Calculated properties

At the r²SCAN level, ScMn5Ga7 (Imm2) shows a bulk modulus B of 78 GPa. According to r2SCAN+U, V7SiO20 (P-1, #2) has a bulk modulus B of 29 GPa.